Ca(AsF3)(AsF6)2 (space group P212121) was studied in r2SCAN, where its hole mass along the a-axis equals 31 m_e and its hole effective mass along the c axis equals 50 m_e.

YGa3N4 (space group P63/mmc) was studied in r2SCAN, where its density equals 5.81 g/cm^3, its signed distance to the hull of all other phases (positive above) equals 319 meV atom⁻¹ and its cohesion energy equals 4.63 eV/atom.

Sn3IrS8 (space group C2/m) was studied in r2SCAN+rVV10, where its total DOS at the Fermi energy calculated with SOC equals 0.43 per eV per atom.

Within r2SCAN, TiFeGe2 (space group P4/nmm) is found to have a magnetization M of 0.0 μ_B/atom.

Within r2SCAN+rVV10, CdSb2Se4 (space group C2/m) is found to have a calculated E_g^dir (with SOC) of 0.98 eV.

C10H8CdN6S2 (space group Cmce) was studied in r2SCAN+rVV10, where its Cd 4d PDOS per atom integrated over occupied states equals 9.9, its centre of gravity of the occupied Cd 4d states with respect to the top of the valence band equals -7.03 eV, its C 2p PDOS per atom integrated over occupied states equals 2.3, its centre of gravity of the occupied C 2p states with respect to the top of the valence band equals -5.27 eV, its N 2p PDOS per atom integrated over occupied states equals 3.4 and its centre of gravity of the occupied N 2p states with respect to the top of the valence band equals -4.04 eV.

Hg on the Se site in MgHg2Se3 (space group Imm2) (4d position, fractional coordinates 0, 0.16, 0.25) was studied in DD-RSH-CAM, where its E(+2/+1) - E_VBM equals 1.31 eV, its E_CBM - E(+2/+1) equals 0.02 eV, its E(+1/0) - E_VBM equals 1.33 eV and its E_CBM - E(+1/0) equals 0.00 eV.

Within r2SCAN, KGaP2O7 (space group P21/c) is found to have a principal EFG component V_zz at the K site of -1.43 ×10²¹ V/m², a quadrupole asymmetry parameter for potassium of 0.14, a magnitude of e²qQ/h at the K site of 2.08 MHz, a highest zero-field quadrupole resonance frequency of the K nuclei of 1.04 MHz, a principal EFG component V_zz at the Ga site of -1.04 ×10²¹ V/m² and a quadrupole asymmetry parameter for gallium of 0.38.

Within rev-vdW-DF2, RuRhCdSn (space group F-43m) is found to have a lowest q = 0 optical phonon frequency ν_opt (minus sign if imaginary) of 151.2 cm⁻¹.

Within r2SCAN, harmonic, NaBa2Y3Ag3Te9 (space group Cmcm) is found to have a minimum optical phonon frequency at q = 0 (r2SCAN, imaginary given as negative) of 35 cm⁻¹, a highest q = 0 phonon frequency from the analytic part of the r2SCAN dynamical matrix of 161 cm⁻¹, a lowest r2SCAN vibrational frequency among modes that double the unit cell (negative for an imaginary mode) of 12 cm⁻¹, a largest imaginary phonon frequency (r2SCAN, given as negative, 0 if none) of 0 cm⁻¹, a phonon cutoff frequency from r2SCAN of 168 cm⁻¹ and a mean phonon wavenumber at the r²SCAN level of 93 cm⁻¹.

Within HSE06, NaLiH4O2BrI (space group Pm) (at 4 GPa) is found to have a calculated minimum direct energy gap of 5.255 eV.

Within r2SCAN, Sc5ZrZn3 (space group P63/mcm) is found to have a magnitude of e²qQ/h at the Zn site of 1.57 MHz and a highest zero-field quadrupole resonance frequency of the Zn nuclei of 0.467 MHz.

N on the O site in GaVO4 (space group Cmcm) (Wyckoff site 8g, x = 0.23, y = 0.98, z = 0.25, growth conditions minimizing the defect's E_form) was studied in r2SCAN with HSE06 band edges (remark: further charges may be stable), where its energy of formation for net charge 0 with the electron chemical potential at the VBM equals 3.97 eV and its energy of formation for net charge -1 with the electron chemical potential at the VBM equals 6.27 eV.

CuAuMg6Zn4 (space group Imm2) was studied in LDA, where its density of states within about 0.4 eV of the Fermi energy equals 0.235 states/eV per atom.

Within r2SCAN, Gd2Si2O7 (space group P21/c) (at 600 K) is found to have a 100 × F_cubic/F_harmonic at classical thermal displacements of 18, a percentage contribution of four-phonon processes to the scattering of heat-carrying phonons of 11 and a 100 × κ_C/(κ_P + κ_C) of 35.

Within AMSET without the carriers' screening of phonons (r2SCAN's bands fitted to HSE06's, with spin-orbit coupling), Ag2CdGeSe4 (space group I-4) (temperature: 600, bands: hse06, carriers: electrons, doping: 19) is found to have an AMSET thermopower at n = 10¹⁹ cm⁻³ and T = 600 K of -143 uV/K.